| formula | symmetry | system | method | remark | result |
|---|---|---|---|---|---|
| Ba3 Ho2 P4 S16 | #60 | based on the r2SCAN crystal structure | HISS | 4f levels left out | calculated least direct gap 3.88 eV |
| wurtzite-derived Mg2PN3 (100) on a trigonal CaCd2Sb2 (10-11) substrate | - | - | r²SCAN+rVV10 with HSE06 band edges | - | valence offset (film less substrate) -1.63 eV; conduction offset (film less substrate) 2.94 eV |
| (1131)-oriented Al12 Ti1 surface | #65 | - | r2SCAN meta-GGA | - | adsorption energy of whole N2 in r2SCAN -0.61 eV |
| Ta2NbOs3Rh6 | C2/m | - | LAK | doubtful: it includes the strain energy of another functional's geometry | energy of mixing from TaOsRh2 and NbOsRh2 in the P4/mmm structure 0.014 meV/atom |
| Ca3MoO5 | P21/c | - | r2SCAN meta-GGA | - | density 4.23 g/cm³; energy above competing phases 90 meV/atom; cohesive energy 5.71 eV/atom |
| As1 K1 Mo1 O6 | #62 | - | r²SCAN shifted to the HSE06 gap | - | refractive index at 589 nm (along a) 2.05; refractive index at 589 nm (along b) 1.92; refractive index at 589 nm (along c) 1.94 |
| amorphous Si34Nb33Ta28Pb5 oxide | - | - | r²SCAN+rVV10 | a learned potential made the glass | density 4.60 g/cm³ |
| RbPaAs2 | R-3m | - | r²SCAN+rVV10 | - | distance to the next valence band 0.16 eV |